Computed values

[DFT-r2SCAN] NiNbO4 (P-1): net magnetization = 0.00 μB/atom
[r2SCAN with the coupling to phonons] LiAl3B8 (P6/mmm), spin-orbit: if heavy: Sommerfeld constant from r2SCAN with any spin-orbit coupling correction included = 4.57 mJ/(mol K²)
[HSE06 with spin–orbit coupling] trilithium tantalate (P2/c, No. 13), CB electrons: peak τ-scaled power factor σS²/τ at room temperature = 11 ×10¹⁰ W/(m K² s), peak τ-scaled power factor σS²/τ at 600 K = 17 ×10¹⁰ W/(m K² s), peak τ-scaled power factor σS²/τ at 900 K = 18 ×10¹⁰ W/(m K² s)
[DFT-r2SCAN] Au7Al5 (C2/m): ⟨V_Bader⟩(Au) = 23.7 Å3, ⟨V_Bader⟩(Al) = 7.0 Å3
[HSE06 with spin–orbit coupling] In₀.₁₈₇₅Ga₀.₈₁₂₅Sb/In₀.₆₈₇₅Al₀.₃₁₂₅Sb on a (001) In₀.₁₈₇₅Ga₀.₈₁₂₅Sb substrate: conduction-band offset (In₀.₆₈₇₅Al₀.₃₁₂₅Sb minus In₀.₁₈₇₅Ga₀.₈₁₂₅Sb) = 0.352 eV, valence-band offset (In₀.₁₈₇₅Ga₀.₈₁₂₅Sb minus In₀.₆₈₇₅Al₀.₃₁₂₅Sb) = -0.015 eV, calculated E_g(In₀.₁₈₇₅Ga₀.₈₁₂₅Sb) = 0.372 eV, calculated E_g(In₀.₆₈₇₅Al₀.₃₁₂₅Sb) = 0.709 eV
[DFT-HSE06] HgCdTeSe (R3m, No. 160), F-on-Se substitution (F_Se): E(+1/0) - E_VBM = 0.40 eV, E_CBM - E(+1/0) = 0.00 eV
[DFT-r2SCAN] YCuSnS₃ (Cmcm, No. 63): calculated lowest direct energy gap with spin–orbit effects = 1.83 eV
[DFT-r2SCAN] hexagonal samarium sesquioxide (P-3m1, No. 164), T/K = 600: lattice thermal conductivity κ_L in the a direction = 2.9 W/m-K, κ_L,b = 2.9 W/m-K, κ_L along c = 2.7 W/m-K
[r2SCAN+rVV10] K₂Cu₂ThSe₄ (C2/m, No. 12): hole effective mass along the b axis = 0.37 m_0, hole eff. mass (a direction) = 3.0 m_0
[DFT-r2SCAN] La₃CoGa₃Ge₂ (P-62m, No. 189): formation energy per atom = -0.68 eV/atom
[r2SCAN+rVV10] K₂AuBi (Cmcm, No. 63): energy above the convex hull = 0.0 meV/atom, atomisation energy per atom = 2.54 eV/atom, mass per unit volume = 5.87 g/cm^3, formation energy E_f calculated with spin–orbit coupling (SOC) = -0.466 eV/atom
[DFT-r2SCAN] SrRh₃As₂ (C2/m, No. 12): volume per atom = 17.5 Å³/atom
[DFT-r2SCAN] Sr3Mg2Ag4 (C2/m): Mg-site V_zz = -0.37 ×10²¹ V/m², quadrupole asymmetry parameter for magnesium = 0.84, absolute value of the nuclear quadrupole coupling constant of magnesium = 1.78 MHz, highest pure quadrupole resonance frequency of magnesium = 0.482 MHz
[DFT-r2SCAN] RhRuF₆ (P312, No. 149): F-site V_zz = 16.6 ×10²¹ V/m², quadrupole asymmetry parameter for fluorine = 0.46
[DFT-HSE06] Ba₂H₃Br (P-3m1, No. 164): calculated minimum direct energy gap = 3.44 eV, calculated band gap with SOC = 3.09 eV
[DFT-r2SCAN] crystalline V3TiN4 on amorphous ZrO2 with 4.5 O/nm² between them (remark: a learned potential made the glass): work function Φ of the detached electrode = 6.304 eV
[r2SCAN+rVV10] Ca3In2As4 (Pnnm), (010) surface, ending in Ca over As: calculated E_g(surface) = 0.66 eV
[DFT-r2SCAN] Hf₂Mn₃Ir (P6₃/mmc, No. 194), (11-22) face: surface energy σ = 2.18 J/m^2
[DFT-r2SCAN] WRu3 (I4/mmm): calculated band gap with SOC = 0.00 eV
[DFT-r2SCAN] YFe₂Ge₂ (I4/mmm, No. 139), (101) face, terminated by a half-occupied layer of Y over Fe: site-projected magnetic moment of the outermost Fe atoms = 2.61 Bohr magnetons
[r2SCAN+rVV10] Pnma germanium monosulfide (100) covered by R3m nickel(II) sulfide (02-21) (remark: this method failed a lab check: work of separation): work of interfacial separation = 0.559 J/m^2
[r2SCAN+U] CeAmCl₆ (P-6, No. 174): energy above the convex hull = 1 meV/atom, mass per unit volume = 4.78 g/cm^3
[HSE06 with spin–orbit coupling] In0.3125Al0.1875Ga0.5N/AlN on GaN(0001): conduction-band offset (AlN minus In₀.₃₁₂₅Al₀.₁₈₇₅Ga₀.₅N) = 2.01 eV, calculated E_g(In₀.₃₁₂₅Al₀.₁₈₇₅Ga₀.₅N) = 2.33 eV, calculated E_g(AlN) = 5.08 eV
[r2SCAN+rVV10 shifted to the HSE06 gap] RbSbSe₂ (P-1, No. 2): static index of refraction (electronic only) = 2.60, electronic contribution to the dielectric constant = 6.74, real refractive index (589 nm) = 2.98, birefringence in the long-wavelength limit = 0.556, Δn at 589 nm = 0.909, threshold energy for direct absorption of 1 per micrometer = 2.35 eV
[r2SCAN shifted to the HSE06 gap] Rb₂NpTa₃O₁₂ (R-3m, No. 166): ordinary-ray index of refraction at a wavelength of 589 nm = 2.12, refractive index along the c axis at 589 nm = 2.13
[PBEsol with spin–orbit coupling] C15 TaCr₂: superconducting gap parameter Δ = 1.3 meV, relative variation of the superconducting energy gap Δ = 31 %, London magnetic penetration depth = 71 nm, coherence length ξ = 22 nm, γ (with electron-phonon mass enhancement) = 15 mJ/(K² mol of formula units), total DOS at the Fermi level (both spins) = 1.20 per eV per atom
[r2SCAN+rVV10] Y4Bi2SbAs (P2/m): modulus of rigidity (G) = 41.8 GPa, modulus of elasticity = 104 GPa, Poisson's ratio σ = 0.24, mass per unit volume = 6.95 g/cm^3, hydrostatic bulk modulus = 66.7 GPa, Ranganathan–Ostoja-Starzewski anisotropy index = 0.96
[DFT-r2SCAN] WRhIr (P2₁/m, No. 11): DOS at the Fermi level (SOC included) = 0.58 per eV per atom, cohesive energy per atom with spin-orbit coupling (SOC) = 6.69 eV/atom
[DFT-r2SCAN] CuAmOSe (P4/nmm, No. 129): free-carrier plasma frequency = 0.86 eV, root mean square (RMS) electron velocity on the Fermi surface = 1.02 ×10⁵ m/s, ρλ = 75.4 ×10⁻¹⁶ Ω m², smallest principal plasma frequency = 0.68 eV, max. plasma freq. = 0.93 eV, ρ × λ (best axis) = 64.9 ×10⁻¹⁶ Ω m²
[r2SCAN+rVV10 with HSE06 band edges] Ba₂CaAl₂As₄ (C2/m, No. 12), antisite Ca on the Ba sublattice (Ca_Ba), at the chemical potential limit most favorable to the defect: defect formation enthalpy with the Fermi energy at midgap = 0.39 eV
[r2SCAN+rVV10] CsCdAmTe₃ (Cmcm, No. 63): Am magnetic moment = 6.24 Bohr magnetons
[DFT-r2SCAN] Ti₄NbMn (C2/m, No. 12): resistivity–mean free path product along the worst axis = 20.8 ×10⁻¹⁶ Ω m²